{"formula": "V6RhSn", "sg": "Pm-3, no. 200", "xc": "DFT-r2SCAN", "energy above the convex hull [meV per atom]": 75, "cohesive energy [eV atom⁻¹]": 4.77, "density of states at the Fermi level [per eV per atom]": 0.89, "unenhanced Sommerfeld coefficient γ [mJ/(mol K²)]": 16.80, "D_calc [g/cc]": 7.68, "E_form (SOC) [eV atom⁻¹]": -0.183}
{"formula": "La2PdZn3", "sg": "Fmmm, no. 69", "xc": "DFT-r2SCAN", "energy above the convex hull [meV per atom]": 32, "cohesive energy [eV atom⁻¹]": 3.26, "density of states at the Fermi level [per eV per atom]": 0.80, "unenhanced Sommerfeld coefficient γ [mJ/(mol K²)]": 11.34, "D_calc [g/cc]": 7.10}
{"formula": "WMo", "sg": "P4/nmm, no. 129", "xc": "DFT-r2SCAN", "energy above the convex hull [meV per atom]": 7, "cohesive energy [eV atom⁻¹]": 6.80, "density of states at the Fermi level [per eV per atom]": 0.49, "unenhanced Sommerfeld coefficient γ [mJ/(mol K²)]": 2.32, "D_calc [g/cc]": 14.72, "E_form (SOC) [eV atom⁻¹]": 0.007}
{"formula": "CaPuTe2", "sg": "P-3m1", "xc": "r2SCAN+rVV10", "energy above the convex hull [meV per atom]": 0.0, "cohesive energy [eV atom⁻¹]": 4.42, "density of states at the Fermi level [per eV per atom]": 0.32, "unenhanced Sommerfeld coefficient γ [mJ/(mol K²)]": 3.04, "D_calc [g/cc]": 7.06, "E_form (SOC) [eV atom⁻¹]": -1.636}
{"formula": "Mg10In6Ga", "sg": "P-31m, no. 162", "xc": "DFT-r2SCAN", "energy above the convex hull [meV per atom]": 59, "cohesive energy [eV atom⁻¹]": 2.10, "density of states at the Fermi level [per eV per atom]": 0.42, "unenhanced Sommerfeld coefficient γ [mJ/(mol K²)]": 16.8, "D_calc [g/cc]": 4.28}
{"formula": "Ba3Ni7Al2", "sg": "R-3m", "xc": "DFT-r2SCAN", "energy above the convex hull [meV per atom]": 221, "cohesive energy [eV atom⁻¹]": 3.89, "density of states at the Fermi level [per eV per atom]": 0.57, "unenhanced Sommerfeld coefficient γ [mJ/(mol K²)]": 16.2, "D_calc [g/cc]": 6.47}
{"formula": "Rb2SnBi", "sg": "Pbcm, no. 57", "xc": "r2SCAN+rVV10", "energy above the convex hull [meV per atom]": 0.0, "cohesive energy [eV atom⁻¹]": 2.38, "density of states at the Fermi level [per eV per atom]": 0.20, "unenhanced Sommerfeld coefficient γ [mJ/(mol K²)]": 1.84, "D_calc [g/cc]": 5.20, "E_form (SOC) [eV atom⁻¹]": -0.455}
{"formula": "VTeSe4", "sg": "C2/m, no. 12", "xc": "r2SCAN+rVV10", "energy above the convex hull [meV per atom]": 24, "cohesive energy [eV atom⁻¹]": 3.45, "density of states at the Fermi level [per eV per atom]": 0.18, "unenhanced Sommerfeld coefficient γ [mJ/(mol K²)]": 2.58, "D_calc [g/cc]": 5.63, "E_form (SOC) [eV atom⁻¹]": -0.406}
{"formula": "alpha-MoSi2", "sg": "I4/mmm, no. 139", "experiment": "Sommerfeld coefficient 0.57 mJ/(mol K²) (low-temperature specific heat), density 6.24 g/cm³ (tetragonal, theoretical density)", "xc": "DFT-r2SCAN", "energy above the convex hull [meV per atom]": 0.0, "cohesive energy [eV atom⁻¹]": 5.46, "density of states at the Fermi level [per eV per atom]": 0.07, "unenhanced Sommerfeld coefficient γ [mJ/(mol K²)]": 0.48, "D_calc [g/cc]": 6.30}
{"formula": "UZr4N5", "sg": "I4/m, no. 87", "xc": "DFT-r2SCAN", "energy above the convex hull [meV per atom]": 27, "cohesive energy [eV atom⁻¹]": 7.08, "density of states at the Fermi level [per eV per atom]": 0.39, "unenhanced Sommerfeld coefficient γ [mJ/(mol K²)]": 9.2, "D_calc [g/cc]": 8.93}
{"formula": "Zr8C3O2", "sg": "C2/m, no. 12", "xc": "DFT-r2SCAN", "energy above the convex hull [meV per atom]": 76, "cohesive energy [eV atom⁻¹]": 7.06, "density of states at the Fermi level [per eV per atom]": 0.50, "unenhanced Sommerfeld coefficient γ [mJ/(mol K²)]": 15.5, "D_calc [g/cc]": 6.61}
{"formula": "Pd2PtAl", "sg": "I4/mcm, no. 140", "xc": "DFT-r2SCAN", "energy above the convex hull [meV per atom]": 10, "cohesive energy [eV atom⁻¹]": 5.05, "density of states at the Fermi level [per eV per atom]": 0.56, "unenhanced Sommerfeld coefficient γ [mJ/(mol K²)]": 5.28, "D_calc [g/cc]": 12.4, "E_form (SOC) [eV atom⁻¹]": -0.665}
{"formula": "Sn5Bi", "sg": "P6/mmm, no. 191", "xc": "DFT-r2SCAN", "energy above the convex hull [meV per atom]": 148, "cohesive energy [eV atom⁻¹]": 2.95, "density of states at the Fermi level [per eV per atom]": 0.43, "unenhanced Sommerfeld coefficient γ [mJ/(mol K²)]": 6.18, "D_calc [g/cc]": 7.72, "E_form (SOC) [eV atom⁻¹]": 0.161}
{"formula": "Ag2InTeSe4", "sg": "I-4m2, no. 119", "xc": "DFT-r2SCAN", "energy above the convex hull [meV per atom]": 65, "cohesive energy [eV atom⁻¹]": 2.80, "density of states at the Fermi level [per eV per atom]": 0.28, "unenhanced Sommerfeld coefficient γ [mJ/(mol K²)]": 5.28, "D_calc [g/cc]": 6.91, "E_form (SOC) [eV atom⁻¹]": -0.234}
{"formula": "Mg12RhCu6", "sg": "Im-3, no. 204", "xc": "DFT-r2SCAN", "energy above the convex hull [meV per atom]": 80, "cohesive energy [eV atom⁻¹]": 2.67, "density of states at the Fermi level [per eV per atom]": 0.25, "unenhanced Sommerfeld coefficient γ [mJ/(mol K²)]": 11.4, "D_calc [g/cc]": 3.90}
{"formula": "Ca3NiCu3", "sg": "C2/m, no. 12", "xc": "DFT-r2SCAN", "energy above the convex hull [meV per atom]": 35, "cohesive energy [eV atom⁻¹]": 3.30, "density of states at the Fermi level [per eV per atom]": 0.44, "unenhanced Sommerfeld coefficient γ [mJ/(mol K²)]": 7.28, "D_calc [g/cc]": 4.16}
{"formula": "Hf2NbFe", "sg": "P4/mmm, no. 123", "xc": "DFT-r2SCAN", "energy above the convex hull [meV per atom]": 98, "cohesive energy [eV atom⁻¹]": 5.95, "density of states at the Fermi level [per eV per atom]": 0.73, "unenhanced Sommerfeld coefficient γ [mJ/(mol K²)]": 6.88, "D_calc [g/cc]": 11.75, "E_form (SOC) [eV atom⁻¹]": -0.007}
{"formula": "Ti5AuIn2", "sg": "I4/mmm, no. 139", "xc": "DFT-r2SCAN", "energy above the convex hull [meV per atom]": 72, "cohesive energy [eV atom⁻¹]": 4.21, "density of states at the Fermi level [per eV per atom]": 0.75, "unenhanced Sommerfeld coefficient γ [mJ/(mol K²)]": 14.08, "D_calc [g/cc]": 7.63, "E_form (SOC) [eV atom⁻¹]": -0.271}
{"formula": "Cu2GeTe2Se", "sg": "Cmc21, no. 36", "xc": "r2SCAN+rVV10", "energy above the convex hull [meV per atom]": 48, "cohesive energy [eV atom⁻¹]": 3.46, "density of states at the Fermi level [per eV per atom]": 0.06, "unenhanced Sommerfeld coefficient γ [mJ/(mol K²)]": 0.84, "D_calc [g/cc]": 6.00, "E_form (SOC) [eV atom⁻¹]": -0.121}
{"formula": "RuIr3O8", "sg": "Immm, no. 71", "xc": "DFT-r2SCAN", "energy above the convex hull [meV per atom]": 0.0, "cohesive energy [eV atom⁻¹]": 5.22, "density of states at the Fermi level [per eV per atom]": 0.42, "unenhanced Sommerfeld coefficient γ [mJ/(mol K²)]": 11.9, "D_calc [g/cc]": 10.55, "E_form (SOC) [eV atom⁻¹]": -1.042}
{"formula": "Sc3Ni2Si3", "sg": "Cmcm, no. 63", "xc": "DFT-r2SCAN", "energy above the convex hull [meV per atom]": 0.0, "cohesive energy [eV atom⁻¹]": 5.33, "density of states at the Fermi level [per eV per atom]": 0.31, "unenhanced Sommerfeld coefficient γ [mJ/(mol K²)]": 5.92, "D_calc [g/cc]": 4.47}
{"formula": "Ba2Sr3InGa5", "sg": "P-6m2, no. 187", "xc": "DFT-r2SCAN", "energy above the convex hull [meV per atom]": 38, "cohesive energy [eV atom⁻¹]": 2.87, "density of states at the Fermi level [per eV per atom]": 0.67, "unenhanced Sommerfeld coefficient γ [mJ/(mol K²)]": 17.5, "D_calc [g/cc]": 5.14}
{"formula": "CuAg5Ga4", "sg": "C2/m", "xc": "DFT-r2SCAN", "energy above the convex hull [meV per atom]": 115, "cohesive energy [eV atom⁻¹]": 2.88, "density of states at the Fermi level [per eV per atom]": 0.27, "unenhanced Sommerfeld coefficient γ [mJ/(mol K²)]": 6.4, "D_calc [g/cc]": 8.68}
{"formula": "Sr2PtAgIn4", "sg": "Amm2, no. 38", "xc": "DFT-r2SCAN", "energy above the convex hull [meV per atom]": 26, "cohesive energy [eV atom⁻¹]": 3.32, "density of states at the Fermi level [per eV per atom]": 0.38, "unenhanced Sommerfeld coefficient γ [mJ/(mol K²)]": 7.20, "D_calc [g/cc]": 7.68, "E_form (SOC) [eV atom⁻¹]": -0.601}